First-principles data

| Compound | Space group | Theory | Imaginary part of the interband dielectric function at 3 eV | Imaginary part of the interband dielectric function at 5 eV |
|---|---|---|---|---|
| CaAu5Zn2 | Immm | DFT-r2SCAN | 5.4 | 4.8 |
| Y2IrCu | No. 123 | DFT-r2SCAN | 9.7 | 11 |